Simulation summary

- monoclinic TaTi2Si4Ge2 in C2: HSE06 hybrid DFT volume 14.6 Å³/atom